Computed values

formula  symmetry  theory  result
orthorhombic strontium fluoride  -  HSE06  volume of the unit cell (Z = 4) 179.4 Å³
RhCu$_{2}$In  Cmmm  PBEsol  volume of the unit cell 111.7 Å³; number of formula units Z 2; volume per atom 13.96 Å³
ZrTiO4  Cmmm  rigid-ion Morse (force field)  volume of the unit cell 139.4 Å³; number of atoms in the cell 12
Y3InSe2  Immm  r²SCAN+rVV10  volume of the unit cell 307.8 Å³; number of formula units Z 2
BAlPSb  R3m  PET-MAD-S 1.6 (machine-learned potential)  volume of the unit cell (hexagonal axes, Z = 3) 233.7 Å³
Mg14CoAlO16  Pmmm  r²SCAN+U  volume of the unit cell 296.3 Å³; number of atoms in the cell 32; volume per atom 9.260 Å³
eta-AuSn4  Ccce  optB88-vdW  volume of the unit cell (20 atoms) 527.6 Å³
Au$_{2}$HfAl  Fm$\bar{3}$m  RPBE  volume of the unit cell (16 atoms) 296.6 Å³; volume per atom 18.54 Å³
SrAgAl  P$\bar{6}$2m  r²SCAN+SOC  volume of the unit cell (9 atoms) 223.9 Å³
PbLu6Bi9Te24  R3m  r²SCAN+rVV10  volume of the unit cell (hexagonal axes) 4078 Å³; number of formula units Z 3
GaIr$_{3}$O$_{8}$  Immm  r2SCAN  volume of the unit cell (Z = 2) 251.0 Å³
GaBNSb  R3m  PBEsol  volume of the unit cell (hexagonal axes) 180.3 Å³; number of formula units Z 3; volume per atom 15.02 Å³